Heusler LiNi₂Sn, spin-orbit: if heavy | the Boltzmann equation for a metal (r2SCAN, scaled by Ziman's formula, with PBEsol's spin-orbit correction) | phonon contribution to the resistivity at 77 K from Ziman's formula with the r2SCAN functional and any spin-orbit coupling (SOC) correction 1.88 μΩ·cm